First-principles data

1. W$_{8}$Al (space group Immm, No. 71): SevenNet-0 (machine-learned potential) conventional cell volume (18 atoms) 289.9 Å³, volume per atom 16.11 Å³
2. Zn$_{2}$SbV$_{3}$O$_{8}$ (space group R$\bar{3}$m, No. 166): GGA-PBEsol (remark: not the ground state) volume of the conventional unit cell (hexagonal axes) 468.6 Å³, number of formula units Z 3
3. Al3GaGeO8 (space group Cm): r²SCAN unit cell volume (26 atoms) 264.6 Å³
4. NaMnCl3 (space group P-6c2): r2SCAN+U volume of the unit cell 245.4 Å³, number of formula units Z 2, volume per atom 24.54 Å³
5. ZnGa2SiP4 (space group I-42m): r2SCAN+rVV10 unit-cell volume 310.7 Å³, number of formula units Z 2, volume per atom 19.42 Å³
6. HfTi2C2 (space group R-3m): r²SCAN cell volume V (hexagonal axes) 197.2 Å³, number of formula units Z 3, volume per atom 13.15 Å³
7. wurtzite InAs (space group P63mc): PET-OMat-S (machine-learned potential) volume of the unit cell (4 atoms) 118.8 Å³, volume per atom 29.69 Å³
8. Pb$_{3}$Ge (space group C2/m, No. 12): LDA volume of the unit cell (Z = 4) 418.9 Å³
9. YScAl$_{2}$N$_{4}$ (space group Pmmm, No. 47): PBE+D2 unit cell volume 89.08 Å³, number of atoms in the cell 8
10. ScGaO3 (space group R-3): MACE-MPA-0 (machine-learned potential) volume of the conventional unit cell (hexagonal axes, Z = 6) 330.3 Å³
11. RbScSe$_{2}$ (space group R$\bar{3}$m, No. 166): r2SCAN+rVV10 unit cell volume (hexagonal axes, Z = 3) 325.3 Å³
12. Nb2WMo4 (space group Fmm2): r²SCAN unit-cell volume 455.9 Å³, number of atoms in the cell 28
13. Sr$_{2}$SeH$_{2}$ (space group I4/mmm, No. 139): r²SCAN volume of the conventional unit cell (Z = 2) 203.0 Å³
14. Ni$_{2}$Pd$_{4}$Ag (space group I4/mmm, No. 139): r²SCAN unit cell volume 197.7 Å³, number of formula units Z 2
15. Zn$_{2}$SnSe$_{4}$ (space group I$\bar{4}$, No. 82): OFR2 unit-cell volume 347.8 Å³, number of atoms in the cell 14
16. Ba$_{3}$CaMn$_{4}$O$_{12}$ (space group P$\bar{3}$m1, No. 164): GGA-PBE (remark: not the ground state) unit cell volume 256.5 Å³, number of atoms in the cell 20
17. KNaBaSn (space group F$\bar{4}$3m, No. 216): PET-OMat-S (machine-learned potential) unit cell volume 588.4 Å³, number of atoms in the cell 16
18. CaBi$_{2}$O$_{6}$ (space group P$\bar{3}$1m, No. 162): r²SCAN cell volume V 132.6 Å³, number of atoms in the cell 9, volume per atom 14.73 Å³
19. PdNi$_{6}$Au$_{3}$Sn$_{2}$ (space group P$\bar{3}$m1, No. 164): SevenNet-0 (machine-learned potential) volume of the conventional unit cell (12 atoms) 174.7 Å³
20. Ta$_{3}$MnFe$_{8}$ (space group P3m1, No. 156): r²SCAN unit cell volume (Z = 1) 158.8 Å³
21. rhombohedral LaAlO3 (space group R-3c): revPBE+D3(BJ) cell volume V (hexagonal axes) 327.0 Å³, number of formula units Z 6
22. AgGaTeSe (space group Pna2$_{1}$, No. 33): r2SCAN+rVV10 unit cell volume 437.0 Å³, number of atoms in the cell 16, volume per atom 27.31 Å³
23. TiCo6Ge6 (space group P6/mmm): PET-OMat-S (machine-learned potential) unit cell volume 168.7 Å³, number of formula units Z 1
24. Ca2Pt3Sb (space group R-3m): r²SCAN volume of the unit cell (hexagonal axes) 358.3 Å³, number of atoms in the cell 18, volume per atom 19.90 Å³
25. Au$_{2}$InZn$_{3}$ (space group P$\bar{4}$m2, No. 115): SOGGA cell volume (Z = 1) 113.6 Å³
26. TiPt$_{3}$Si$_{4}$ (space group Pm, No. 6): PET-OMAD-S (machine-learned potential) unit cell volume 119.8 Å³, number of formula units Z 1
27. MgCd$_{3}$Se$_{2}$S$_{2}$ (space group Cmm2, No. 35): r2SCAN+D3(BJ)-ATM unit cell volume 416.8 Å³, number of formula units Z 2
28. CuMgMo$_{2}$N$_{3}$ (space group R$\bar{3}$m, No. 166): r²SCAN cell volume V (hexagonal axes) 433.4 Å³, number of atoms in the cell 42, volume per atom 10.32 Å³
29. ullmannite-type IrBiTe: GGA-PBEsol cell volume V 277.3 Å³, number of formula units Z 4
30. half-Heusler MgAgAs: r²SCAN cell volume V 241.2 Å³, number of atoms in the cell 12
31. Li$_{2}$CeN$_{2}$ (space group P$\bar{3}$m1, No. 164): r2SCANh unit cell volume 59.60 Å³, number of formula units Z 1, volume per atom 11.92 Å³
32. EuWO4 (space group I41/a): r2SCAN+D4 volume of the unit cell (24 atoms) 335.5 Å³, volume per atom 13.98 Å³